compound, space group, functional, remark, net moment per formula unit [μB]
HfTeSe, "P3m1, No. 156", r2SCAN+D4, -, 0.00
ScPd8, I4/mmm, r2SCAN+rVV10, -, 0.00
Re2Se3Te, P3m1, optB88-vdW, -, 0.18
K₂Ag(CN)₂, "I4/mmm, No. 139", r²SCAN, -, 0.00
AgAsS2, Cc, GGA-PBE, -, 0.00
VBrF, "I4₁md, No. 109", r2SCAN+U, -, 0.00
ErS₂, "I4/mmm, No. 139", r²SCAN, 4f moments left out, 0.00
Fe₂Al, "P3̄m1, No. 164", HSE, -, 5.27
Ba₂PI, "R3̄m, No. 166", HSEsol, -, 0.00
AgHS, "P4₁, No. 76", r2SCANh, -, 0.00
Nb20Ge14C, P31m, r²SCAN, -, 0.00
Ir₂PdGe, "Cmcm, No. 63", r²SCAN, -, 0.00
WGaB, "Cmcm, No. 63", r²SCAN, -, 0.00
La3Mn2Al3O12, R3, r²SCAN, the magnetic order is undecided, 2.0
FePt₂Ni, "P4/mmm, No. 123", rSCAN, -, 5.07
Bi₃IrO₇, "P1̄, No. 2", r²SCAN, -, 0.00
2H-CuAlO2, P63/mmc, r²SCAN, -, 0.00
CaInGa, P63mc, r²SCAN, -, 0.00
KNi2GeP, Pnma, r2SCAN+rVV10, -, 0.00
CoGeNS2, Pmn21, r2SCAN+rVV10, -, 0.00
FeNi₃Pd₆, "P2₁/m, No. 11", r²SCAN, -, 8.02
Zr₂TiSi₆, "Cmcm, No. 63", r²SCAN, -, 0.00
BaB₆O₄N₄, "C2/c, No. 15", HSE, -, 0.00
Ba₄LaTi₅H₆O₉, "R3m, No. 160", r²SCAN, -, 1.0